SrLa3Mg4 in Pmmm
functional: DFT (r2SCAN)
volume of the unit cell (Z = 1): 261.9 Å³

ScRhTe in F-43m
functional: TPSSh
volume of the unit cell: 245.8 Å³
number of atoms in the cell: 12
volume per atom: 20.48 Å³

ScPt2Al in Pnma
functional: DFT (r2SCAN)
volume of the unit cell (16 atoms): 268.5 Å³
volume per atom: 16.78 Å³

Zr3Co2Cu3 in P-62m
functional: DFT (r2SCAN)
volume of the unit cell (8 atoms): 124.6 Å³
volume per atom: 15.57 Å³

CSiO4 in C2
functional: MACE-MPA-0+D3(BJ) (machine-learned potential)
volume of the unit cell: 258.7 Å³
number of formula units Z: 4

KLi2F3 in I4/mmm
functional: PET-MAD-S 1.6 (machine-learned potential)
volume of the unit cell: 136.6 Å³
number of atoms in the cell: 12

RuPtAl2 in P4/mmm
functional: LAK
volume of the unit cell (4 atoms): 55.49 Å³

HfTaWGe in Cmcm
functional: DFT (r2SCAN)
volume of the unit cell (16 atoms): 280.5 Å³
volume per atom: 17.53 Å³